Computed values

Task: estimate the HSE06, with r2SCAN's spin-orbit correction result for Mg2CdO3 (I4/mmm) (wavelength: 470, thickness: 500, diameter: 20, bias: 1.2, gap: HSE06, bands: semilocal).
Answer: calculated photodiode E_g 2.75 eV